DFT results

| crystal | symmetry | case | theory | remark | average volume per atom [Å3/atom] |
|---|---|---|---|---|---|
| cubic GaPdRuZr | F4̄3m | - | PBEsol | - | 15.6 |
| tetragonal Au₄Ba₂CaGa₃ | P4̄m2 | - | r²SCAN | - | 24.6 |
| monoclinic P₂Se₃ | P2₁/c | - | r2SCAN+rVV10 | - | 25.3 |
| orthorhombic CrMo₂Si₆ | C222 | - | MACE-MPA-0 (machine-learned potential) | - | 13.1 |
| orthorhombic N₂OSrW | Pca2₁ | - | r²SCAN | - | 13.0 |
| tetragonal ordered LuSe₀.₈S₀.₂ | I4/mmm | (001) in-plane biaxial strain of -2% | PBEsol | - | 20.4 |
| orthorhombic Ru₂Si₄Ti₃V | Amm2 | - | PBEsol | - | 14.0 |
| tetragonal As₂Ga₄GeSe | I4̄2m | - | optB88-vdW | - | 24.7 |
| monoclinic CsH₂P | Cm | - | r2SCAN+D3(BJ) | - | 21.8 |
| Y2Co2In | Immm | - | HSE06 | doubtful | 21.3 |
| monoclinic As₂O₇Zn₂ | C2/c | - | r²SCAN | - | 12.4 |
| trigonal ordered In₀.₂₅Ga₀.₇₅Te₀.₇₅S₀.₂₅ | P3m1 | at 0.5 GPa | MACE-MPA-0+D3(BJ) (machine-learned potential) | - | 28.5 |